DFT results

formula, space group, functional, result
MgPd5Pt6, Immm, DFT-r2SCAN, mean Bader basin volume (Mg) 5.0 Å³; mean Bader basin volume (Pd) 14.5 Å³; mean Bader basin volume (Pt) 17.3 Å³
Ba2PtPdSi4, Amm2, MACE-MPA-0 (machine-learned potential), volume 22.6 Å³/atom